DFT results

r²SCAN gives Mg3Au12In in P4/mmm a CIELAB lightness of 84, a CIE 1976 a* coordinate of 7, a CIE b* of 6 and a chroma C* of 9.